[r2SCAN meta-GGA] PtCuAl₄ in P4/mmm, no. 123: L* = 85, redness (a*) = 4, yellowness (b*) = 38, C*ab = 39